DFT results

CoSi2 (110) [Fm-3m] on a ScAs (100) [Fm-3m] substrate, fit 2 / r2SCAN+rVV10 / work of separation: 1.70 J/m² / shortest distance across: 2.46 Å / contact potential: 0.664 eV
PbSnTe2 [Amm2, No. 38], two-dimensional structure, 3-layer / rev-vdW-DF2 / cleavage energy: 0.5 J/m²